DFT results

YPS [Pnma], CB electrons
functional: HSE06+SOC
900 K Seebeck coefficient when doped to 1e+18 carriers per cubic centimeter: -481 μV/K
900 K Seebeck coefficient when doped to 1e+19 carriers per cubic centimeter: -392 μV/K
900 K Seebeck coefficient when doped to 1e+20 carriers per cubic centimeter: -201 μV/K
900 K Seebeck coefficient when doped to 1e+21 carriers per cubic centimeter: -61 μV/K

indium telluride In2Te5 [C2/m], CB electrons
functional: HSE06+SOC
900 K Seebeck coefficient when doped to 1e+18 carriers per cubic centimeter: -578 μV/K
900 K Seebeck coefficient when doped to 1e+19 carriers per cubic centimeter: -395 μV/K
900 K Seebeck coefficient when doped to 1e+20 carriers per cubic centimeter: -211 μV/K
900 K Seebeck coefficient when doped to 1e+21 carriers per cubic centimeter: -76 μV/K

hexagonal La2O2S [P-3m1], holes
functional: r2SCAN+SOC
900 K Seebeck coefficient when doped to 1e+18 carriers per cubic centimeter: 778 μV/K
900 K Seebeck coefficient when doped to 1e+19 carriers per cubic centimeter: 579 μV/K
900 K Seebeck coefficient when doped to 1e+20 carriers per cubic centimeter: 383 μV/K
900 K Seebeck coefficient when doped to 1e+21 carriers per cubic centimeter: 198 μV/K

GaSi3C3N [Pm], holes
functional: HSE06+SOC
900 K Seebeck coefficient when doped to 1e+18 carriers per cubic centimeter: 690 μV/K
900 K Seebeck coefficient when doped to 1e+19 carriers per cubic centimeter: 493 μV/K
900 K Seebeck coefficient when doped to 1e+20 carriers per cubic centimeter: 303 μV/K
900 K Seebeck coefficient when doped to 1e+21 carriers per cubic centimeter: 150 μV/K

CaTe2F10 [C2/c], electrons
functional: r2SCAN+SOC
900 K Seebeck coefficient when doped to 1e+18 carriers per cubic centimeter: -762 μV/K
900 K Seebeck coefficient when doped to 1e+19 carriers per cubic centimeter: -564 μV/K
900 K Seebeck coefficient when doped to 1e+20 carriers per cubic centimeter: -366 μV/K
900 K Seebeck coefficient when doped to 1e+21 carriers per cubic centimeter: -170 μV/K

rubidium scandium chloride Rb3ScCl6 [Fm-3m], hole transport
functional: r2SCAN+SOC
900 K Seebeck coefficient when doped to 1e+18 carriers per cubic centimeter: 831 μV/K
900 K Seebeck coefficient when doped to 1e+19 carriers per cubic centimeter: 633 μV/K
900 K Seebeck coefficient when doped to 1e+20 carriers per cubic centimeter: 434 μV/K
900 K Seebeck coefficient when doped to 1e+21 carriers per cubic centimeter: 236 μV/K

anti-Ruddlesden–Popper Ba4As2O, CB electrons
functional: HSE06+SOC
900 K Seebeck coefficient when doped to 1e+18 carriers per cubic centimeter: -495 μV/K
900 K Seebeck coefficient when doped to 1e+19 carriers per cubic centimeter: -301 μV/K
900 K Seebeck coefficient when doped to 1e+20 carriers per cubic centimeter: -130 μV/K

CdSe [P63mc], holes
functional: HSE06+SOC
900 K Seebeck coefficient when doped to 1e+18 carriers per cubic centimeter: 649 μV/K
900 K Seebeck coefficient when doped to 1e+19 carriers per cubic centimeter: 451 μV/K
900 K Seebeck coefficient when doped to 1e+20 carriers per cubic centimeter: 257 μV/K
900 K Seebeck coefficient when doped to 1e+21 carriers per cubic centimeter: 106 μV/K

YSF [P6_3/mmc], CB electrons
functional: r2SCAN+SOC
900 K Seebeck coefficient when doped to 1e+18 carriers per cubic centimeter: -712 μV/K
900 K Seebeck coefficient when doped to 1e+19 carriers per cubic centimeter: -514 μV/K
900 K Seebeck coefficient when doped to 1e+20 carriers per cubic centimeter: -318 μV/K
900 K Seebeck coefficient when doped to 1e+21 carriers per cubic centimeter: -142 μV/K

LaAgTeS [R-3m], hole transport
functional: HSE06+SOC
900 K Seebeck coefficient when doped to 1e+18 carriers per cubic centimeter: 629 μV/K
900 K Seebeck coefficient when doped to 1e+19 carriers per cubic centimeter: 432 μV/K
900 K Seebeck coefficient when doped to 1e+20 carriers per cubic centimeter: 242 μV/K
900 K Seebeck coefficient when doped to 1e+21 carriers per cubic centimeter: 108 μV/K

BaAuTeF [P4/nmm], CB electrons
functional: HSE06+SOC
900 K Seebeck coefficient when doped to 1e+18 carriers per cubic centimeter: -561 μV/K
900 K Seebeck coefficient when doped to 1e+19 carriers per cubic centimeter: -364 μV/K
900 K Seebeck coefficient when doped to 1e+20 carriers per cubic centimeter: -180 μV/K
900 K Seebeck coefficient when doped to 1e+21 carriers per cubic centimeter: -67 μV/K

Sr2NH [R-3m], holes
functional: HSE06+SOC
remark: The holes are so heavy that they may hop rather than move in bands, which the calculation assumes
900 K Seebeck coefficient when doped to 1e+18 carriers per cubic centimeter: 979 μV/K
900 K Seebeck coefficient when doped to 1e+19 carriers per cubic centimeter: 782 μV/K
900 K Seebeck coefficient when doped to 1e+20 carriers per cubic centimeter: 583 μV/K
900 K Seebeck coefficient when doped to 1e+21 carriers per cubic centimeter: 385 μV/K

gallium sulfide Ga7S10 [R32], CB electrons
functional: HSE06+SOC
900 K Seebeck coefficient when doped to 1e+18 carriers per cubic centimeter: -707 μV/K
900 K Seebeck coefficient when doped to 1e+19 carriers per cubic centimeter: -509 μV/K
900 K Seebeck coefficient when doped to 1e+20 carriers per cubic centimeter: -311 μV/K
900 K Seebeck coefficient when doped to 1e+21 carriers per cubic centimeter: -120 μV/K

lanthanum bismuth oxide LaBiO4 [P2_1/c], hole transport
functional: r2SCAN+SOC
remark: The undoped crystal's own electrons and holes change the coefficient by 10 μV/K or more up to 10¹⁸ per cm³ at 900 K, and the second set's often at heavier doping and lower temperature too. Those values hang on the gap, and on giving electrons and holes the same relaxation time. r2SCAN usually makes a gap too narrow. HSE06 gives these bands a gap of 2.23 eV
900 K Seebeck coefficient when doped to 1e+18 carriers per cubic centimeter: 720 μV/K
900 K Seebeck coefficient when doped to 1e+19 carriers per cubic centimeter: 612 μV/K
900 K Seebeck coefficient when doped to 1e+20 carriers per cubic centimeter: 414 μV/K
900 K Seebeck coefficient when doped to 1e+21 carriers per cubic centimeter: 220 μV/K

SrSi6N8 [Imm2], hole transport
functional: r2SCAN+SOC
900 K Seebeck coefficient when doped to 1e+18 carriers per cubic centimeter: 791 μV/K
900 K Seebeck coefficient when doped to 1e+19 carriers per cubic centimeter: 593 μV/K
900 K Seebeck coefficient when doped to 1e+20 carriers per cubic centimeter: 394 μV/K
900 K Seebeck coefficient when doped to 1e+21 carriers per cubic centimeter: 196 μV/K

Sr3BN3 [P4/mmm], electrons
functional: r2SCAN+SOC
remark: The undoped crystal's own electrons and holes change the coefficient by 10 μV/K or more up to 10¹⁸ per cm³ at 900 K, and the second set's often at heavier doping and lower temperature too. Those values hang on the gap, and on giving electrons and holes the same relaxation time. r2SCAN usually makes a gap too narrow. HSE06 gives these bands a gap of 1.30 eV
900 K Seebeck coefficient when doped to 1e+18 carriers per cubic centimeter: -440 μV/K
900 K Seebeck coefficient when doped to 1e+19 carriers per cubic centimeter: -314 μV/K
900 K Seebeck coefficient when doped to 1e+20 carriers per cubic centimeter: -144 μV/K

Ag6SiO4(SO4) [I4_1/amd], CB electrons
functional: r2SCAN+SOC
remark: The undoped crystal's own electrons and holes change the coefficient by 10 μV/K or more up to 10¹⁹ per cm³ at 300 K, up to 10²⁰ at 600 K and up to 10²⁰ at 900 K, and the second set's often at heavier doping and lower temperature too. Those values hang on the gap, and on giving electrons and holes the same relaxation time. r2SCAN usually makes a gap too narrow. HSE06 gives these bands a gap of 0.90 eV
900 K Seebeck coefficient when doped to 1e+18 carriers per cubic centimeter: -93 μV/K
900 K Seebeck coefficient when doped to 1e+19 carriers per cubic centimeter: -101 μV/K
900 K Seebeck coefficient when doped to 1e+20 carriers per cubic centimeter: -142 μV/K
900 K Seebeck coefficient when doped to 1e+21 carriers per cubic centimeter: -62 μV/K

barium bismuth oxide Ba2Bi2O7 [Imma], hole transport
functional: r2SCAN+SOC
remark: The undoped crystal's own electrons and holes change the coefficient by 10 μV/K or more up to 10¹⁸ per cm³ at 600 K and up to 10²⁰ at 900 K, and the second set's often at heavier doping and lower temperature too. Those values, of which some even have their sign reversed, hang on the gap, and on giving electrons and holes the same relaxation time. r2SCAN usually makes a gap too narrow. HSE06 gives these bands a gap of 1.47 eV
900 K Seebeck coefficient when doped to 1e+18 carriers per cubic centimeter: -270 μV/K
900 K Seebeck coefficient when doped to 1e+19 carriers per cubic centimeter: 82 μV/K
900 K Seebeck coefficient when doped to 1e+20 carriers per cubic centimeter: 364 μV/K
900 K Seebeck coefficient when doped to 1e+21 carriers per cubic centimeter: 177 μV/K

copper vanadium oxide CuVO4 [Imma], CB electrons
functional: r2SCAN+SOC
remark: The undoped crystal's own electrons and holes change the coefficient by 10 μV/K or more up to 10²⁰ per cm³ at 600 K and up to 10²⁰ at 900 K, and the second set's often at heavier doping and lower temperature too. Those values, of which some even have their sign reversed, hang on the gap, and on giving electrons and holes the same relaxation time. r2SCAN usually makes a gap too narrow. HSE06 gives these bands a gap of 1.88 eV
900 K Seebeck coefficient when doped to 1e+18 carriers per cubic centimeter: 71 μV/K
900 K Seebeck coefficient when doped to 1e+19 carriers per cubic centimeter: 52 μV/K
900 K Seebeck coefficient when doped to 1e+20 carriers per cubic centimeter: -129 μV/K
900 K Seebeck coefficient when doped to 1e+21 carriers per cubic centimeter: -221 μV/K

BaZnTiSe4 [P4/nbm], holes
functional: r2SCAN+SOC
900 K Seebeck coefficient when doped to 1e+18 carriers per cubic centimeter: 698 μV/K
900 K Seebeck coefficient when doped to 1e+19 carriers per cubic centimeter: 500 μV/K
900 K Seebeck coefficient when doped to 1e+20 carriers per cubic centimeter: 304 μV/K
900 K Seebeck coefficient when doped to 1e+21 carriers per cubic centimeter: 122 μV/K

barium hafnium titanium oxide Ba3HfTi2O9 [P-3m1], CB electrons
functional: r2SCAN+SOC
900 K Seebeck coefficient when doped to 1e+18 carriers per cubic centimeter: -768 μV/K
900 K Seebeck coefficient when doped to 1e+19 carriers per cubic centimeter: -570 μV/K
900 K Seebeck coefficient when doped to 1e+20 carriers per cubic centimeter: -373 μV/K
900 K Seebeck coefficient when doped to 1e+21 carriers per cubic centimeter: -181 μV/K

tungsten selenide WSe2 [P-6m2], CB electrons
functional: r2SCAN+SOC
remark: The undoped crystal's own electrons and holes change the coefficient by 10 μV/K or more up to 10¹⁸ per cm³ at 900 K, and the second set's often at heavier doping and lower temperature too. Those values hang on the gap, and on giving electrons and holes the same relaxation time. r2SCAN usually makes a gap too narrow. HSE06 gives these bands a gap of 1.46 eV
900 K Seebeck coefficient when doped to 1e+18 carriers per cubic centimeter: -688 μV/K
900 K Seebeck coefficient when doped to 1e+19 carriers per cubic centimeter: -526 μV/K
900 K Seebeck coefficient when doped to 1e+20 carriers per cubic centimeter: -332 μV/K
900 K Seebeck coefficient when doped to 1e+21 carriers per cubic centimeter: -157 μV/K

DyBi2O4Cl [P4/mmm], holes
functional: HSE06
900 K Seebeck coefficient when doped to 1e+18 carriers per cubic centimeter: 733 μV/K
900 K Seebeck coefficient when doped to 1e+19 carriers per cubic centimeter: 535 μV/K
900 K Seebeck coefficient when doped to 1e+20 carriers per cubic centimeter: 339 μV/K
900 K Seebeck coefficient when doped to 1e+21 carriers per cubic centimeter: 164 μV/K

ZnGeAsP [R3m], hole transport
functional: r2SCAN+SOC
remark: The undoped crystal's own electrons and holes change the coefficient by 10 μV/K or more up to 10²⁰ per cm³ at 300 K, up to 10²⁰ at 600 K and up to 10²⁰ at 900 K, and the second set's often at heavier doping and lower temperature too. Those values, of which some even have their sign reversed, hang on the overlap, and on giving electrons and holes the same relaxation time. r2SCAN can close a real gap. HSE06 gives these bands a gap of 0.04 eV
900 K Seebeck coefficient when doped to 1e+18 carriers per cubic centimeter: -71 μV/K
900 K Seebeck coefficient when doped to 1e+19 carriers per cubic centimeter: -66 μV/K
900 K Seebeck coefficient when doped to 1e+20 carriers per cubic centimeter: -5 μV/K
900 K Seebeck coefficient when doped to 1e+21 carriers per cubic centimeter: 84 μV/K

CdS [R3m], holes
functional: r2SCAN+SOC
900 K Seebeck coefficient when doped to 1e+18 carriers per cubic centimeter: 738 μV/K
900 K Seebeck coefficient when doped to 1e+19 carriers per cubic centimeter: 540 μV/K
900 K Seebeck coefficient when doped to 1e+20 carriers per cubic centimeter: 343 μV/K
900 K Seebeck coefficient when doped to 1e+21 carriers per cubic centimeter: 158 μV/K

ZnInGaTe2Se2 [P1], hole transport
functional: r2SCAN+SOC
900 K Seebeck coefficient when doped to 1e+18 carriers per cubic centimeter: 677 μV/K
900 K Seebeck coefficient when doped to 1e+19 carriers per cubic centimeter: 480 μV/K
900 K Seebeck coefficient when doped to 1e+20 carriers per cubic centimeter: 290 μV/K
900 K Seebeck coefficient when doped to 1e+21 carriers per cubic centimeter: 131 μV/K

CdAlSbTe [R3m], electrons
functional: HSE06+SOC
900 K Seebeck coefficient when doped to 1e+18 carriers per cubic centimeter: -480 μV/K
900 K Seebeck coefficient when doped to 1e+19 carriers per cubic centimeter: -309 μV/K
900 K Seebeck coefficient when doped to 1e+20 carriers per cubic centimeter: -205 μV/K

Rh2Se3 [Pbcn], electrons
functional: r2SCAN+SOC
remark: The undoped crystal's own electrons and holes change the coefficient by 10 μV/K or more up to 10²⁰ per cm³ at 300 K, up to 10²¹ at 600 K and up to 10²¹ at 900 K, and the second set's often at heavier doping and lower temperature too. Those values hang on the overlap, and on giving electrons and holes the same relaxation time. r2SCAN can close a real gap. HSE06 gives these bands a gap of 0.20 eV
900 K Seebeck coefficient when doped to 1e+18 carriers per cubic centimeter: -4 μV/K
900 K Seebeck coefficient when doped to 1e+19 carriers per cubic centimeter: -6 μV/K
900 K Seebeck coefficient when doped to 1e+20 carriers per cubic centimeter: -23 μV/K
900 K Seebeck coefficient when doped to 1e+21 carriers per cubic centimeter: -112 μV/K

CuPSe [Pnma], CB electrons
functional: r2SCAN+SOC
remark: The undoped crystal's own electrons and holes change the coefficient by 10 μV/K or more up to 10²¹ per cm³ at 300 K, up to 10²¹ at 600 K and up to 10²¹ at 900 K, and the second set's often at heavier doping and lower temperature too. Those values hang on the overlap, and on giving electrons and holes the same relaxation time. r2SCAN can close a real gap
900 K Seebeck coefficient when doped to 1e+18 carriers per cubic centimeter: -19 μV/K
900 K Seebeck coefficient when doped to 1e+19 carriers per cubic centimeter: -20 μV/K
900 K Seebeck coefficient when doped to 1e+20 carriers per cubic centimeter: -24 μV/K
900 K Seebeck coefficient when doped to 1e+21 carriers per cubic centimeter: -47 μV/K

Cs2Al2Si3O10 [Fdd2], CB electrons
functional: HSE06+SOC
900 K Seebeck coefficient when doped to 1e+18 carriers per cubic centimeter: -534 μV/K
900 K Seebeck coefficient when doped to 1e+19 carriers per cubic centimeter: -338 μV/K
900 K Seebeck coefficient when doped to 1e+20 carriers per cubic centimeter: -156 μV/K

RuIn3 intermetallic [P4_2/mnm], CB electrons
functional: r2SCAN+SOC
remark: The undoped crystal's own electrons and holes change the coefficient by 10 μV/K or more up to 10¹⁹ per cm³ at 600 K and up to 10²⁰ at 900 K, and the second set's often at heavier doping and lower temperature too. Those values, of which some even have their sign reversed, hang on the gap, and on giving electrons and holes the same relaxation time. HSE06 gives these bands a gap of 0.56 eV
900 K Seebeck coefficient when doped to 1e+18 carriers per cubic centimeter: 164 μV/K
900 K Seebeck coefficient when doped to 1e+19 carriers per cubic centimeter: 135 μV/K
900 K Seebeck coefficient when doped to 1e+20 carriers per cubic centimeter: -154 μV/K
900 K Seebeck coefficient when doped to 1e+21 carriers per cubic centimeter: -204 μV/K

MoZn7 intermetallic [Fm-3m], hole transport
functional: r2SCAN+SOC
remark: The undoped crystal's own electrons and holes change the coefficient by 10 μV/K or more up to 10²¹ per cm³ at 300 K, up to 10²¹ at 600 K and up to 10²¹ at 900 K, and the second set's often at heavier doping and lower temperature too. Those values hang on the overlap, and on giving electrons and holes the same relaxation time. HSE06 gives these bands no gap
900 K Seebeck coefficient when doped to 1e+18 carriers per cubic centimeter: 4 μV/K
900 K Seebeck coefficient when doped to 1e+19 carriers per cubic centimeter: 4 μV/K
900 K Seebeck coefficient when doped to 1e+20 carriers per cubic centimeter: 4 μV/K
900 K Seebeck coefficient when doped to 1e+21 carriers per cubic centimeter: 4 μV/K